Calculated properties

K3Pt2O4 in Cmcm, (110) surface, ending in 2 K over KO2 / r2SCAN / surface energy per unit area 0.40 J/m2
BiAc2Rb3S6 in C2/m, holmium incorporated on the bismuth sublattice, in the growth regime where the defect forms most readily / r²SCAN+rVV10 with HSE06 band edges / E_form (EF at midgap) 0.25 eV
CuErAs2 in P4/nmm / r2SCAN / Vzz(Cu) 0.99 ×10²¹ V/m² / EFG asymmetry (Cu) 0.00 / absolute value of eQV_zz/h at the copper nucleus 5.27 MHz / highest nuclear quadrupole resonance frequency of copper 2.64 MHz
Ag5Eu4Sr in P4/mmm / PET-OMat-S (machine-learned potential) / lowest optical-branch frequency at the BZ center (negative for an imaginary mode) 25.16 cm⁻¹
Pd3IrB2 in Pm / r2SCAN / D(EF) with spin-orbit interaction 0.25 per eV per atom
Cu6CaGe2 in P4/mmm / r2SCAN / formation energy from the elements -0.18 eV per atom
YMnCo3B in P6/mmm / r2SCAN / mean atomic volume 12.9 Å³/atom
Zn2Cu2Ba in C2/c / r2SCAN / elastic constant C44 27.1 GPa / elastic constant C55 18.9 GPa / elastic constant C66 14.3 GPa / elastic constant C15 5.7 GPa / elastic constant C25 12.3 GPa / elastic constant C35 7.0 GPa